GGA-PBEsol predicts that a Ni dopant on an Ir site in IrIn$_6$ in P4/mmm (substituted fraction x = 1/4) has an electronic density of states near the Fermi level (within about 0.4 eV) of 0.478 states/eV per atom.